HSE06+SOC run on Pb2PdBr6 (P21/c), conduction electrons finished: Seebeck coefficient at 300 K (doping 1e+18 per cm³) = -649 μV/K, Seebeck coefficient at 300 K (doping 1e+19 per cm³) = -451 μV/K, Seebeck coefficient at 300 K (doping 1e+20 per cm³) = -257 μV/K, Seebeck coefficient at 300 K (doping 1e+21 per cm³) = -86 μV/K
r²SCAN+U run on Sr(VO)2(PO4)2·4H2O (Cc) finished: magnetic moment = 0.07 μB/atom